When BiCrGeO5 (P-1, triclinic) is calculated with r²SCAN+U, the B/G ratio is 1.82, the longitudinal acoustic velocity is 5.34 km/s, the S-wave velocity VS is 3.01 km/s, the Debye-averaged speed of sound is 3.35 km/s, the θD is 434 K and the κph,min is 1.2 W/m-K.
We ran r²SCAN+rVV10 on La2GeTe (R-3m, rhombohedral) (remark: metallic, and in good metals electrons carry most of the heat) and found that its B/G ratio is 1.69, its longitudinal acoustic velocity is 4.09 km/s, its S-wave velocity VS is 2.35 km/s, its Debye-averaged speed of sound is 2.62 km/s, its θD is 244 K and its κph,min is 0.48 W/m-K.
When ordered CaAu2Ga1.5Al0.5 (P-4m2, tetragonal) is calculated with r²SCAN (remark: metallic, and in good metals electrons carry most of the heat), the B/G ratio is 3.39, the longitudinal acoustic velocity is 3.65 km/s, the S-wave velocity VS is 1.68 km/s, the Debye-averaged speed of sound is 1.89 km/s, the θD is 207 K and the κph,min is 0.53 W/m-K.
We ran r²SCAN+rVV10 on C8H4N2O2 (P2_1/c, monoclinic) and found that its B/G ratio is 2.01, its longitudinal acoustic velocity is 4.05 km/s, its S-wave velocity VS is 2.22 km/s, its Debye-averaged speed of sound is 2.47 km/s, its θD is 344 K and its κph,min is 1.0 W/m-K.
We ran r²SCAN+rVV10 on C16H14O6Zn (P2_1, monoclinic) and found that its B/G ratio is 2.03, its longitudinal acoustic velocity is 4.22 km/s, its S-wave velocity VS is 2.30 km/s, its Debye-averaged speed of sound is 2.57 km/s, its θD is 368 K and its κph,min is 1.1 W/m-K.
We ran r²SCAN on BaPdInGe2 (I4mm) (remark: metallic, and in good metals electrons carry most of the heat) and found that its B/G ratio is 2.13, its longitudinal acoustic velocity is 3.95 km/s, its S-wave velocity VS is 2.12 km/s, its Debye-averaged speed of sound is 2.37 km/s, its θD is 245 K and its κph,min is 0.55 W/m-K.
We ran r²SCAN on Mg5Si3 (I4/mcm, tetragonal) (remark: metallic, and in good metals electrons carry most of the heat) and found that its B/G ratio is 2.38, its longitudinal acoustic velocity is 6.35 km/s, its S-wave velocity VS is 3.30 km/s, its Debye-averaged speed of sound is 3.69 km/s, its θD is 409 K and its κph,min is 1.0 W/m-K.
We ran r²SCAN+U on Na3FeO3 (P21/c) and found that its B/G ratio is 2.03, its longitudinal acoustic velocity is 6.04 km/s, its S-wave velocity VS is 3.30 km/s, its Debye-averaged speed of sound is 3.68 km/s, its θD is 460 K and its κph,min is 1.2 W/m-K.